HSE06 gives NaVO2(IO3)2·H2O in P2_1 a theoretical energy gap of 4.42 eV.
r2SCAN predicts that Mg15Al in P-6m2 has a theoretical energy gap of 0.00 eV.